First-principles data

Formula	Symmetry	Functional	Result
MgYIr4	F-43m, no. 216	DFT (LDA)	volume of the unit cell 396.7 Å³; number of formula units Z 4
TiCo6Si2Ge4	P-6m2, no. 187	DFT-PBEsol	volume of the unit cell 157.2 Å³; number of atoms in the cell 13; volume per atom 12.09 Å³